I4/mcm Fe2B(001) on P-1 HfZrO4(001) [baddeleyite (001)] by r2SCAN+rVV10 with HSE06 band edges (remark: this method failed a lab check: a barrier's change between two metals on one substrate) → n-type Schottky barrier height 1.25 eV, p-type Schottky barrier height 4.12 eV
film of Tl on Ga2AsP(001) by r2SCAN with HSE06 band edges (remark: this method failed a lab check: a barrier's change between two contacts on one III–V crystal; this method failed a lab check: a barrier's change between two nitrides or other such compounds on Si or Ge) → n-type Schottky barrier height 1.27 eV, p-type Schottky barrier height 0.54 eV